We ran HSE06 + spin-orbit coupling on electrons in TaY$_{3}$O$_{7}$ (C222$_{1}$, #20) and found that its thermopower at 600 K for a doping level of 1e+18 cm⁻³ is -685 μV/K, its thermopower at 600 K for a doping level of 1e+19 cm⁻³ is -488 μV/K, its thermopower at 600 K for a doping level of 1e+20 cm⁻³ is -294 μV/K and its thermopower at 600 K for a doping level of 1e+21 cm⁻³ is -121 μV/K.
When the 119Sn Mössbauer spectrum of Sr2PtAu3Sn4 (P-4m2) is calculated with r²SCAN, the average Mössbauer isomer shift (IS) referenced to CaSnO$_{3}$ or SnO$_{2}$ is 1.96 mm/s.
When Sc$_{2}$Se$_{3}$ (Immm, #71) is calculated with r²SCAN shifted to the HSE06 gap, the calculated absorption onset energy minus bandgap is 0.75 eV, the photon energy at which the direct absorption coefficient reaches 10 μm⁻¹ is 2.55 eV, the direct absorption coefficient at 589 nm is 0.00 per μm and the ideal solar conversion efficiency of a 0.5 micron thick PV cell without phonon-assisted absorption is 11.0 %.
We ran r²SCAN+rVV10 on UIn$_{2}$I$_{4}$Cl$_{2}$ (C2/m, #12) and found that its mean net atomic charge of In from Bader analysis is 0.71 e, its mean net atomic charge of U from Bader analysis is 2.13 e, its mean net atomic charge of I from Bader analysis is -0.56 e and its mean net atomic charge of Cl from Bader analysis is -0.65 e.
When La2Cu2In (Pbam) is calculated with r²SCAN, the La 5d orbital occupancy per atom is 2.3, the occupied La 5d band center relative to the Fermi level is -2.03 eV, the La 4f orbital occupancy per atom is 0.2, the occupied La 4f band center relative to the Fermi level is -1.44 eV, the Cu 3d orbital occupancy per atom is 9.7 and the occupied Cu 3d band center relative to the Fermi level is -3.27 eV.
We ran r²SCAN on VNbP (Pnma, #62) and found that its average volume per atom is 14 Å3/atom.
When Sn$_{2}$Bi$_{2}$Te$_{5}$ (P$\bar{3}$m1, #164) is calculated with HSE06 + spin-orbit coupling, the intrinsic thermopower at 600 K with a scattering rate proportional to the density of states is -52 μV/K and the intrinsic thermopower at 900 K with a scattering rate proportional to the density of states is -56 μV/K.
We ran r²SCAN on Rh3Sn2Sb2 (P21/c) and found that its EFG tensor eigenvalue V$_{zz}$ for Sn is 18.0 ×10²¹ V/m², its electric field gradient asymmetry η at the tin nucleus is 0.46, its EFG tensor eigenvalue V$_{zz}$ for Sb is 28.0 ×10²¹ V/m², its electric field gradient asymmetry η at the antimony nucleus is 0.30, its magnitude of the Sb quadrupole coupling constant is 368 MHz and its highest Sb NQR frequency is 108 MHz.